DFT results

r2SCAN+D3(BJ) predicts that monoclinic aluminum monotelluride (AlTe) (space group C2/m) has a cell volume V of 250.7 Å³ and a number of atoms in the cell of 8.

r2SCAN+rVV10 predicts that trigonal ordered Sn2.5Ge0.5C2 (space group P3m1) has a cell volume V of 180.2 Å³ and a number of atoms in the cell of 10.

r²SCAN gives orthorhombic Mg5Ni6Al (space group Immm) a cell volume V of 319.9 Å³ and a number of formula units Z of 2.

r2SCAN+U gives tetragonal Rb4NpF10 (space group I4/m) a cell volume V of 601.8 Å³, a number of formula units Z of 2 and a volume per atom of 20.06 Å³.

r²SCAN gives tetragonal CeNi9Ge4 (space group I4/mcm) a cell volume V of 726.3 Å³ and a number of atoms in the cell of 56.

MS2 predicts that hexagonal Zr2PdN (space group P6_3/mmc) has a cell volume V (8 atoms) of 124.4 Å³.

r²SCAN predicts that RbWO3 (space group Pm-3m) has a cell volume V (Z = 1) of 62.48 Å³.

HSE predicts that half-Heusler LuPtSb (space group F-43m) has a cell volume V (12 atoms) of 273.7 Å³ and a volume per atom of 22.81 Å³.

r²SCAN predicts that triclinic CaZn15Si8O40 (space group P1) has a cell volume V of 877.4 Å³ and a number of formula units Z of 1.

r²SCAN gives trigonal K2SrIn3B4SbN4 (space group P3m1) a cell volume V (15 atoms) of 341.4 Å³.

HSE predicts that monoclinic ordered Cs0.5K0.5ZnSb0.75P0.25 (space group Cm) has a cell volume V of 780.4 Å³, a number of atoms in the cell of 24 and a volume per atom of 32.52 Å³.

GGA-PBEsol gives hexagonal Fe3Rh3Si2Ge (space group P-6) a cell volume V (9 atoms) of 118.8 Å³.